Calculated properties

compound & symmetry & system & method & remark & result \\
\hline
Gd2SiI2 & P-3m1 & - & r2SCAN+rVV10 & - & calculated least direct gap 0.24 eV; calculated band gap with spin-orbit coupling 0.19 eV \\
orthorhombic InNaTe₂ & Ibam & - & HSE06 hybrid DFT & - & calculated least direct gap 1.72 eV; density 5.08 g/cm³ \\
Ca5VO6 & C2/m & - & HSE06 hybrid DFT & - & calculated least direct gap 3.36 eV; energy above competing phases 26 meV/atom \\
CsCaSb & P4/nmm & - & HSE06 hybrid DFT & - & calculated least direct gap 2.52 eV; calculated band gap with spin-orbit coupling 2.25 eV; calculated least direct gap with spin-orbit coupling 2.36 eV \\
Ba8As4OF2 & I4/mmm & - & HSE06 hybrid DFT & - & calculated least direct gap 1.21 eV; calculated band gap with spin-orbit coupling 1.13 eV \\
tetragonal EuCm(PO₄)₂ & I4̄m2 & - & HSE06 hybrid DFT & - & calculated least direct gap 2.89 eV \\
triclinic RbPoS₃ & P1̄ & - & HSE06 hybrid DFT & - & calculated least direct gap 1.67 eV; calculated band gap with spin-orbit coupling 1.40 eV; calculated least direct gap with spin-orbit coupling 1.47 eV \\
triclinic CaPS₄ & P1̄ & - & HSE06 hybrid DFT & - & calculated least direct gap 3.52 eV; calculated band gap with spin-orbit coupling 3.44 eV \\
monoclinic CdAgSrF₆ & C2 & - & r2SCAN meta-GGA & - & calculated least direct gap 1.10 eV \\
Mg3NpO6 & R-3 & - & HSE06 hybrid DFT & - & calculated least direct gap 4.26 eV \\
K2Mn3(HPO3)4 & R-3m & - & HSE06 hybrid DFT & - & calculated least direct gap 5.85 eV \\
C10H6Cl4CuF2N2 & P-1 & - & HSE06 hybrid DFT & - & calculated least direct gap 3.41 eV \\
monoclinic IrLaSr₂O₆ & P2₁/c & - & HSE06 hybrid DFT & - & calculated least direct gap 1.33 eV \\
trigonal RuMgRbBr₆ & P312 & - & r2SCAN+rVV10 & - & calculated least direct gap 0.50 eV \\
TbInO3 & P63cm & on the r2SCAN structure & G0W0 from r2SCAN & 4f levels left out & calculated least direct gap 4.22 eV \\
monoclinic WTi₂CoN₅ & Cm & - & HSE06 hybrid DFT & - & calculated least direct gap 1.58 eV; density 7.14 g/cm³ \\